{"formula": "TaNbC2", "sg": "P-6m2", "xc": "PBEsol+DMFT", "γ_el [mJ/(mol K²)]": 3.488}
{"formula": "ZnAlPS", "sg": "R3m", "xc": "DFT-r2SCAN", "molar heat capacity at constant volume at 50 K [J/(mol K)]": 17.2, "molar heat capacity at constant volume at 100 K [J/(mol K)]": 42.0, "molar heat capacity at constant volume at 200 K [J/(mol K)]": 73.2, "molar heat capacity at constant volume at 298 K [J/(mol K)]": 85.6, "molar heat capacity at constant volume at 600 K [J/(mol K)]": 96.0, "molar heat capacity at constant volume at 1000 K [J/(mol K)]": 98.4}
{"formula": "Ru2Ni9As", "sg": "P4/mmm", "xc": "PBEsol+DMFT", "γ_el [mJ/(mol K²)]": 64.58}
{"formula": "ZnSc2Se4 spinel", "xc": "DFT-r2SCAN", "phonon entropy S_ph(50 K) [J/(mol K)]": 25.2, "phonon entropy S_ph(100 K) [J/(mol K)]": 83.3, "phonon entropy S_ph(200 K) [J/(mol K)]": 178.5, "phonon entropy S_ph(298 K) [J/(mol K)]": 242.9, "phonon entropy S_ph(600 K) [J/(mol K)]": 361.2, "phonon entropy S_ph(1000 K) [J/(mol K)]": 449.4}
{"formula": "Y2HfS5", "sg": "C2/m", "xc": "r2SCAN, harmonic", "r2SCAN ratio of the top to the bottom of the first phonon gap (1 if gapless)": 1, "ZPVE (r²SCAN) [meV per atom]": 37.3, "vibrational contribution to the entropy at 298 K using the r²SCAN functional [J/(mol K)]": 241.6}
{"formula": "Cr2AlC MAX phase", "observed": "Sommerfeld coefficient 15.12 mJ/(mol K²) (Cr2AlC type, specific heat), density 5.24 g/cm³ (theoretical density from lattice parameters)", "xc": "DFT-r2SCAN", "hull distance [meV per atom]": 0.0, "atomisation energy per atom [eV atom⁻¹]": 4.68, "Fermi-level density of states [per eV per atom]": 0.43, "unrenormalised electronic heat capacity coefficient [mJ/(mol K²)]": 4.12, "mass density [g cm⁻³]": 5.27}
{"formula": "Hf4NbC4", "sg": "I4/m", "xc": "PBEsol+DMFT", "γ_el [mJ/(mol K²)]": 11.448}
{"formula": "Ti3SbO2", "sg": "P-3m1", "case": "at 6 GPa", "xc": "PBEsol+DMFT", "γ_el [mJ/(mol K²)]": 17.664}
{"formula": "α-B", "sg": "R-3m", "case": "at 2.5 GPa", "observed": "B (phase not stated) at ambient pressure: linear thermal expansion coefficient 5 10⁻⁶/K (273 to 373 K), linear thermal expansion coefficient 4.8 10⁻⁶/K (polycrystal, 298 to 573 K); B (β, R-3m) at ambient pressure: Grüneisen parameter 1 (high-temperature limit, thermal expansion data), heat capacity 11.1 J/(mol K) (298.15 K)", "xc": "PET-OMAD-S (machine-learned potential)", "lowest Γ-point phonon frequency excluding acoustic modes (imaginary reported as negative) [1/cm]": 516.0, "mean coefficient of linear thermal expansion at T = 300 K [ppm/K]": 2.773, "CTE perpendicular to c at 300 K [ppm/K]": 1.384, "linear thermal expansion coefficient parallel to the c axis at 300 K [ppm/K]": 5.549, "heat-capacity-weighted average of the mode Grüneisen parameters at 300 K": 0.660, "isobaric heat capacity at 300 K [J/(mol K)]": 10.89}
{"formula": "beta-Zn3As2O6", "xc": "DFT-r2SCAN", "molar heat capacity at constant volume at 50 K [J/(mol K)]": 51, "molar heat capacity at constant volume at 100 K [J/(mol K)]": 107, "molar heat capacity at constant volume at 200 K [J/(mol K)]": 175, "molar heat capacity at constant volume at 298 K [J/(mol K)]": 213, "molar heat capacity at constant volume at 600 K [J/(mol K)]": 255, "molar heat capacity at constant volume at 1000 K [J/(mol K)]": 267}
{"formula": "antiperovskite Ti3InC", "sg": "Pm-3m", "xc": "DFT-r2SCAN", "hull distance [meV per atom]": 0.0, "atomisation energy per atom [eV atom⁻¹]": 5.46, "Fermi-level density of states [per eV per atom]": 0.63, "unrenormalised electronic heat capacity coefficient [mJ/(mol K²)]": 7.35, "mass density [g cm⁻³]": 5.93}
{"formula": "Mn6O5F7", "sg": "Amm2", "xc": "r2SCAN+U", "hull distance [meV per atom]": 38, "Fermi-level density of states [per eV per atom]": 0.11, "unrenormalised electronic heat capacity coefficient [mJ/(mol K²)]": 4.7, "mass density [g cm⁻³]": 4.38}
{"formula": "TiTaCo2Ge2", "sg": "P4mm", "xc": "PBEsol+DMFT", "γ_el [mJ/(mol K²)]": 8.862}
{"formula": "A15 Mo", "observed": "Mo (Im-3m): linear thermal expansion coefficient 5 10⁻⁶/K (298 K), Grüneisen parameter 1.58, standard entropy 6.8 cal/(mol K) (298 K); Mo (phase not stated): heat capacity 24.1 J/(mol K) (single value tabulated for 0-1000 C)", "xc": "PET-OMAD-S (machine-learned potential)", "lowest Γ-point phonon frequency excluding acoustic modes (imaginary reported as negative) [1/cm]": 125.7, "mean coefficient of linear thermal expansion at T = 300 K [ppm/K]": 5.411, "heat-capacity-weighted average of the mode Grüneisen parameters at 300 K": 1.682, "isobaric heat capacity at 300 K [J/(mol K)]": 23.56, "third-law entropy at 298.15 K [J/(mol K)]": 30.52}
{"formula": "Zr7Te", "sg": "Fm-3m", "xc": "DFT-r2SCAN", "hull distance [meV per atom]": 108, "atomisation energy per atom [eV atom⁻¹]": 5.44, "Fermi-level density of states [per eV per atom]": 0.98, "unrenormalised electronic heat capacity coefficient [mJ/(mol K²)]": 18.48, "mass density [g cm⁻³]": 7.03, "ΔH_f (incl. SOC) [eV atom⁻¹]": -0.178}
{"formula": "RhCo2NiAg2", "sg": "P1", "xc": "PBEsol+DMFT", "γ_el [mJ/(mol K²)]": 128.76}